{"compound": "Cu2Ge2Sc", "space_group": "P4/nmm, tetragonal", "method": "r²SCAN", "(ρλ)_max (worst transport axis) [×10⁻¹⁶ Ω m²]": 46.8}
{"compound": "Rh4Ti2Zn3", "space_group": "P-3m1, trigonal", "method": "r²SCAN", "(ρλ)_max (worst transport axis) [×10⁻¹⁶ Ω m²]": 18.9}
{"compound": "Ni2MnGe", "space_group": "P4/mmm", "method": "r²SCAN", "(ρλ)_max (worst transport axis) [×10⁻¹⁶ Ω m²]": 26.0}
{"compound": "Al2ScZr", "space_group": "Pmma, orthorhombic", "method": "r²SCAN", "(ρλ)_max (worst transport axis) [×10⁻¹⁶ Ω m²]": 18.0, "spin polarization of the current [%]": -9}
{"compound": "Pt2SbTe", "space_group": "R3m, rhombohedral", "method": "r2SCAN+rVV10", "(ρλ)_max (worst transport axis) [×10⁻¹⁶ Ω m²]": 19.4}
{"compound": "MgNiSn2", "space_group": "Cmcm, orthorhombic", "method": "r²SCAN", "(ρλ)_max (worst transport axis) [×10⁻¹⁶ Ω m²]": 17.6}
{"compound": "BaCu2InS4", "space_group": "I-42m", "method": "r²SCAN", "(ρλ)_max (worst transport axis) [×10⁻¹⁶ Ω m²]": 104, "spin polarization of the current [%]": -34}